DFT results

Crystal	Symmetry	Functional	Conventional cell volume [Å³]	Number of formula units Z
Lu₂Cr₂O₇	C2/m, monoclinic	r2SCAN+U	299.2	2